When PbSi2Ge3 [Pmn21] is calculated with PET-OMAD-S (machine-learned potential), the cell volume is 290.5 Å³ and the number of formula units Z is 2.
When Sc4AgZn3 [P4/mmm] is calculated with r2SCAN meta-GGA, the cell volume (8 atoms) is 150.6 Å³.
We ran r2SCAN+D3(BJ) on AuH4WNTe4 [I-4] and found that its cell volume (Z = 2) is 466.8 Å³ and its volume per atom is 21.22 Å³.
We ran SevenNet-l3i5 (machine-learned potential) on Cu3PSe4 [P-43m] and found that its cell volume (8 atoms) is 168.1 Å³.
We ran r2SCAN meta-GGA on Ga₂CuCa₂ [C2/m] and found that its cell volume (20 atoms) is 440.4 Å³.
We ran DFT (PBE) on MnCdTe₂ [Pmn2₁] (remark: not the ground state) and found that its cell volume is 270.0 Å³ and its number of atoms in the cell is 8.
When Zn4STe2Se [Pmm2] is calculated with MACE-MPA-0 (machine-learned potential), the cell volume (8 atoms) is 206.5 Å³.
When In₂Ni [Fm3̄m] is calculated with SevenNet-l3i5 (machine-learned potential), the cell volume is 243.5 Å³, the number of formula units Z is 4 and the volume per atom is 20.29 Å³.
We ran DFT (PBE) on MoWHfC₂ [R3m] and found that its cell volume (hexagonal axes, 15 atoms) is 191.3 Å³ and its volume per atom is 12.75 Å³.
When SnSi₅ [P3m1] is calculated with DFT (PBE), the cell volume (6 atoms) is 136.4 Å³.
When WZrBaO₆ [P312] is calculated with r2SCAN meta-GGA, the cell volume (9 atoms) is 143.2 Å³.
We ran MACE-MPA-0 (machine-learned potential) on Al₃Co₃TaTi [Pmm2] and found that its cell volume (8 atoms) is 108.7 Å³.
We ran r2SCAN meta-GGA on Bi₂O₅Se [Cmc2₁] and found that its cell volume (Z = 4) is 489.3 Å³ and its volume per atom is 15.29 Å³.
When Sn₃In₃Pd₄ [P2/c] is calculated with PET-OMat-S (machine-learned potential), the cell volume is 425.0 Å³ and the number of formula units Z is 2.
We ran HSE06 hybrid DFT on Ti₆Sb₂O [C2/m] and found that its cell volume is 291.4 Å³, its number of atoms in the cell is 18 and its volume per atom is 16.19 Å³.
When Sn₂AuLi [P3̄m1] is calculated with DFT (PBEsol), the cell volume (4 atoms) is 87.04 Å³.
When LaYAg2Sn2 [P3m1] is calculated with r2SCAN meta-GGA, the cell volume is 151.9 Å³, the number of formula units Z is 1 and the volume per atom is 25.31 Å³.
We ran DFT (PBEsol) on In₂MgSe₄ [I4̄] and found that its cell volume (14 atoms) is 389.8 Å³ and its volume per atom is 27.84 Å³.
We ran revPBE on TaCaO₂N [Pmc2₁] and found that its cell volume is 256.2 Å³ and its number of atoms in the cell is 20.
We ran rev-vdW-DF2 on In₂ScNaCl₆ [R3] (remark: doubtful) and found that its cell volume (hexagonal axes, 30 atoms) is 801.1 Å³ and its volume per atom is 26.70 Å³.
We ran r2SCAN meta-GGA on MnMoV₄ [P4/mmm] and found that its cell volume (6 atoms) is 80.46 Å³.
We ran r2SCAN meta-GGA on Au₇NaRb₂ [P3m1] and found that its cell volume is 517.2 Å³ and its number of formula units Z is 2.
We ran PET-MAD-S 1.6 (machine-learned potential) on AlPd₇ [Fm3̄m] and found that its cell volume is 469.8 Å³ and its number of atoms in the cell is 32.
When AlGa₃In₂As₆ [Cm] is calculated with PET-OMat-S (machine-learned potential), the cell volume is 614.8 Å³ and the number of formula units Z is 2.